DFT results

Ni<sub>3</sub>Sb (space group Pm-3m) by GGA-PBEsol → unit cell volume (Z = 1) 49.92 Å³
V2Os (space group P-3m1) by SOGGA11 → unit cell volume 41.96 Å³, number of formula units Z 1
ordered Zr<sub>0.5</sub>Ti<sub>0.5</sub>TaGe (space group Cmcm) by PET-OMat-S (machine-learned potential) → volume of the unit cell (24 atoms) 433.8 Å³, volume per atom 18.07 Å³
FrNb<sub>3</sub>O<sub>8</sub> (space group Cmcm) by r²SCAN → cell volume V (48 atoms) 802.6 Å³
C<sub>2</sub>GaPbSc<sub>4</sub> (space group P-6m2) by PET-OMAD-S (machine-learned potential) → unit cell volume (8 atoms) 140.8 Å³, volume per atom 17.60 Å³
ordered PbCdS<sub>1.5</sub>Te<sub>0.5</sub> (space group R3m) by SevenNet-l3i5 (machine-learned potential) → unit cell volume (hexagonal axes, 24 atoms) 786.1 Å³, volume per atom 32.75 Å³
ZrRu3C (space group Pm-3m) by r²SCAN → cell volume 67.62 Å³, number of formula units Z 1, volume per atom 13.52 Å³
O<sub>2</sub>Zr (space group Pbca) by r²SCAN → volume of the unit cell 320.4 Å³, number of atoms in the cell 24
ordered ZnS<sub>0.6</sub>Se<sub>0.2</sub>Te<sub>0.2</sub> (space group R3m) by HSE12s → unit cell volume (hexagonal axes) 669.3 Å³, number of atoms in the cell 30
AuFePt<sub>6</sub> (space group I4/mmm) by EAM (force field) → conventional cell volume 234.9 Å³, number of atoms in the cell 16, volume per atom 14.68 Å³
TlInO2 (space group Ima2) by HSE06 → unit-cell volume (Z = 4) 303.1 Å³
ordered NaAsSe<sub>0.5</sub>S<sub>1.5</sub> (space group P1) by r²SCAN+rVV10 → conventional cell volume 188.6 Å³, number of atoms in the cell 8, volume per atom 23.58 Å³
Ge<sub>2</sub>MnOs<sub>4</sub>V (space group P4/mmm) by r²SCAN → volume of the conventional unit cell 109.0 Å³, number of atoms in the cell 8
CRu<sub>2</sub> (space group Pnnm) by GGA-PBEsol → unit cell volume (Z = 2) 66.86 Å³
Y8AuTe4Se3 (space group R-3m) by r²SCAN+rVV10 → cell volume V (hexagonal axes, 48 atoms) 1286 Å³, volume per atom 26.79 Å³
ClY (space group R-3m) by rev-vdW-DF2 → unit cell volume (hexagonal axes) 328.6 Å³, number of formula units Z 6
Ag<sub>3</sub>As<sub>2</sub>InO<sub>8</sub> (space group C2/m) by r²SCAN → volume of the unit cell (Z = 2) 376.9 Å³, volume per atom 13.46 Å³
2H-NbSe<sub>2</sub> by PBE+D3(BJ) → conventional cell volume (Z = 2) 123.6 Å³
ordered PbMg<sub>3</sub>Se<sub>2</sub>Te<sub>1.5</sub>S<sub>0.5</sub> (space group Fmm2) by GGA-PBEsol → conventional cell volume (64 atoms) 1978 Å³, volume per atom 30.91 Å³
Ge2As2Te5 (space group P-3m1) by LDA → cell volume V (9 atoms) 235.0 Å³
Lu<sub>2</sub>NiSn<sub>6</sub> (space group Cmmm) by r²SCAN → unit cell volume 420.1 Å³, number of atoms in the cell 18, volume per atom 23.34 Å³
Mn5Ir3Pd4 (space group P4/mmm) by r²SCAN → unit cell volume 171.2 Å³, number of formula units Z 1
Nb<sub>2</sub>O<sub>5</sub> (space group P-1) by HSE06 → volume of the unit cell (Z = 1) 96.93 Å³
Ga4Ge2As4H5BrCl4 (space group P3m1) by r²SCAN+rVV10 → unit cell volume 433.2 Å³, number of atoms in the cell 20